Calculated properties

Calculations on Mg2Zn2S3Se (space group P3m1) with PBEsol yield a unit-cell volume of 173.2 Å³ and a number of formula units Z of 1.
Calculations on InHg2LiS4 (space group I-42m) with r2SCAN+rVV10 yield a unit-cell volume (16 atoms) of 383.4 Å³ and a volume per atom of 23.96 Å³.
With PBEsol, we obtain for Pd2HfO6 (space group P-31m) a unit-cell volume (Z = 1) of 100.2 Å³.
Calculations on Ge2Si3 (space group C2/m) with PBE yield a unit-cell volume of 434.9 Å³, a number of atoms in the cell of 20 and a volume per atom of 21.74 Å³.
With PBEsol, we obtain for In6CdCa (space group Fm-3m) a unit-cell volume of 791.7 Å³ and a number of formula units Z of 4.
With HSEsol, we obtain for AuCsI3 (space group C2/m) a unit-cell volume of 856.4 Å³ and a number of atoms in the cell of 20.
Calculations on Ge2ZrSnO6 (space group P4/mmm) with SevenNet-l3i5 (machine-learned potential) yield a unit-cell volume (Z = 1) of 135.9 Å³.
Calculations on calcium lanthanum sulfide (space group Cmc21) with r2SCAN yield a unit-cell volume of 739.2 Å³ and a number of atoms in the cell of 28.
Calculations on SnGe2C3 (space group P3m1) with LDA yield a unit-cell volume (Z = 1) of 76.18 Å³.
With PBEsol, we obtain for fct iron platinum a unit-cell volume of 26.81 Å³ and a number of atoms in the cell of 2.
Calculations on CsCl-type iron monoaluminide with LDA yield a unit-cell volume of 22.20 Å³ and a number of formula units Z of 1.
With r2SCAN, we obtain for GaAg3Sc4 (space group R-3m) a unit-cell volume (hexagonal axes) of 472.1 Å³ and a number of atoms in the cell of 24.
Calculations on TaN (space group Cmcm) with rev-vdW-DF2 yield a unit-cell volume of 86.37 Å³, a number of formula units Z of 4 and a volume per atom of 10.80 Å³.
Calculations on Ni2Y2CaSi4 (space group Cmcm) with r2SCAN yield a unit-cell volume of 673.2 Å³ and a number of atoms in the cell of 36.
Calculations on GaCe3S6 (space group Cmc21) with r2SCAN yield a unit-cell volume (Z = 4) of 1022 Å³.
Calculations on GaW (space group Cmcm) with HISS yield a unit-cell volume (8 atoms) of 119.6 Å³ and a volume per atom of 14.95 Å³.
Calculations on RuNb8 (space group I4/mmm) with r2SCAN yield a unit-cell volume of 313.3 Å³ and a number of formula units Z of 2.
Calculations on bcc iron (space group Im-3m) with PET-OMat-S (machine-learned potential) yield a unit-cell volume of 22.77 Å³ and a number of atoms in the cell of 2.
Calculations on Fe2OCl4 (space group Amm2) with r2SCAN+U yield a unit-cell volume (14 atoms) of 386.5 Å³.
Calculations on ZnTa2C (space group R-3m) with PBEsol yield a unit-cell volume (hexagonal axes) of 167.8 Å³ and a number of formula units Z of 3.
Calculations on Sn4Pt (space group Ccce) with HSE06 yield a unit-cell volume of 472.3 Å³, a number of atoms in the cell of 20 and a volume per atom of 23.62 Å³.
With PBEsol, we obtain for MnPt2Ni9 (space group P4/mmm) a unit-cell volume of 136.7 Å³ and a number of atoms in the cell of 12.
Calculations on NbTi3Ge2C2 (space group P3m1) with r2SCAN yield a unit-cell volume of 108.2 Å³ and a number of atoms in the cell of 8.
With rVV10, we obtain for Ge2Al2O5 (space group P-3m1) a unit-cell volume of 103.1 Å³, a number of formula units Z of 1 and a volume per atom of 11.45 Å³.
Calculations on Ga18NiNd4 (space group I4/mmm) with r2SCAN yield a unit-cell volume of 880.4 Å³ and a number of formula units Z of 2.
Calculations on LaMg6Ca (space group P-6m2) with PBEsol yield a unit-cell volume of 212.4 Å³ and a number of atoms in the cell of 8.
With PBE, we obtain for PdTiSi2 (space group P4/mmm) a unit-cell volume (Z = 1) of 57.37 Å³ and a volume per atom of 14.34 Å³.
With PET-OMAD-S (machine-learned potential), we obtain for Al3Sn (space group P63/mmc) a unit-cell volume (Z = 2) of 151.6 Å³.
Calculations on Al3Zn5Cu2Ni8Ta2 (space group R3m) with r2SCAN yield a unit-cell volume (hexagonal axes) of 745.8 Å³ and a number of formula units Z of 3.
With vdW-DF3-opt1, we obtain for Au5Ta (space group C2/m) a unit-cell volume of 208.2 Å³ and a number of atoms in the cell of 12.
Calculations on Mo6NbTa (space group P4/mmm) with r2SCAN yield a unit-cell volume of 129.0 Å³, a number of atoms in the cell of 8 and a volume per atom of 16.13 Å³.
Calculations on AuAgSe (space group Cmcm) with HSE06 yield a unit-cell volume of 298.6 Å³ and a number of formula units Z of 4.